Simulation summary

1. Zr5Sn2S12 (P-3m1): PBE magnetic moment per formula unit 0.00 μB
2. PbNi2Cl6 (P-31m): DD-RSH-CAM (remark: another spin order may be lower) magnetic moment per formula unit 4.00 μB
3. Hf2Zr8MnSb5 (I422): r2SCAN magnetic moment per formula unit 0.00 μB
4. YIr2 (P6_3/mmc): r2SCAN magnetic moment per formula unit 0.00 μB
5. LiPbCuO4 (Imma): r2SCAN magnetic moment per formula unit 0.00 μB
6. Hg7Si16O32Cl14 (P-1): r2SCAN+rVV10 magnetic moment per formula unit 0.00 μB
7. AlP3N6 (Ia-3): r2SCAN magnetic moment per formula unit 0.00 μB
8. Ho3O3(AsO4) (C2/m): r2SCAN (remark: 4f moments left out) magnetic moment per formula unit 0.00 μB
9. Sc2ZrTl2B4 (P-3m1): r2SCAN magnetic moment per formula unit 0.00 μB
10. zircon-type yttrium orthoarsenate (I4_1/amd): r2SCAN magnetic moment per formula unit 0.00 μB
11. RaGeSi5N8 (Pmn2_1): HSE06 magnetic moment per formula unit 0.00 μB
12. TiCoIrAl (P4_222): PBEsol+SOC (remark: another spin order may be lower) magnetic moment per formula unit 0.96 μB
13. Pb3Lu2O6 (R-3c): r2SCAN magnetic moment per formula unit 0.00 μB
14. CsNbMoO6 (Ima2): HSE06 magnetic moment per formula unit 0.00 μB
15. ZrOS (R-3m): r2SCAN+rVV10 magnetic moment per formula unit 0.00 μB
16. dilithium telluride (P4/nmm): r2SCAN magnetic moment per formula unit 0.00 μB